First-principles data

We ran MACE-MPA-0 (machine-learned potential) on tetragonal ScPd4AlGa2 in P4/mmm, No. 123 (remark: doubtful: it relaxed to a cell whose proportions differ from the given one's by over 8%) and found that its unit-cell volume (Z = 1) is 123.9 Å³. When Cs2LiRuI6 in P-3m1 is calculated with r2SCAN+rVV10, the unit cell volume is 377.1 Å³, the number of atoms in the cell is 10 and the volume per atom is 37.71 Å³. When monoclinic CsRbLi4Cl6 in C2/m, No. 12 is calculated with PBEsol, the unit cell volume (Z = 2) is 554.2 Å³ and the volume per atom is 23.09 Å³. We ran PBE on tetragonal K2PtBr6 in P4/mnc, No. 128 and found that its cell volume is 590.6 Å³ and its number of atoms in the cell is 18. When tetragonal BaSrIrO4 in I4mm, No. 107 is calculated with PBEsol, the volume of the conventional unit cell (14 atoms) is 200.7 Å³. When orthorhombic Cu11Sb3 in Amm2, No. 38 is calculated with r2SCAN, the volume of the conventional unit cell (Z = 2) is 391.4 Å³. We ran r2SCAN+rVV10 on tetragonal RuPt4Ni3 in I4/mmm, No. 139 and found that its volume of the conventional unit cell (Z = 2) is 213.5 Å³. We ran HISS on cubic BeAlB in F-43m, No. 216 and found that its unit cell volume (Z = 4) is 119.4 Å³. We ran vdW-DF-C09 on orthorhombic NaAlPoTe in Ima2, No. 46 and found that its cell volume is 471.0 Å³ and its number of formula units Z is 4. When hexagonal VCrCo6 in P-6m2, No. 187 is calculated with rVV10, the conventional cell volume is 86.67 Å³ and the number of atoms in the cell is 8. We ran PBE on orthorhombic Bi2PbSnO6 in Pmm2, No. 25 and found that its unit cell volume (10 atoms) is 180.2 Å³. We ran PBEsol on LaCoC2 in Amm2 and found that its conventional cell volume is 105.9 Å³ and its number of atoms in the cell is 8. We ran r2SCAN+D4 on rhombohedral Sb2Te3 in R-3m and found that its unit cell volume (hexagonal axes) is 495.6 Å³, its number of atoms in the cell is 15 and its volume per atom is 33.04 Å³. When AlSb is calculated with CHGNet 0.3.0+D3(BJ) (machine-learned potential), the cell volume (8 atoms) is 230.3 Å³. We ran r2SCAN on Zr4Rh in Cc and found that its unit cell volume (Z = 4) is 420.8 Å³. When monoclinic AgBiO2 in P21/m, No. 11 is calculated with r2SCAN+rVV10, the cell volume (8 atoms) is 134.1 Å³ and the volume per atom is 16.76 Å³.